C3Hf5TaV (space group P3m1) (at 3 GPa) was studied in PET-OMat-S (machine-learned potential), where its average volume per atom equals 16 A^3/atom.

Within r²SCAN, the neutral yttrium vacancy (V_Y) in C4Y3 (space group P4/mnc) (site 16i at 0.1 0.71 0.15, Y-rich) is found to have an E_f (unrelaxed) of 5.90 eV.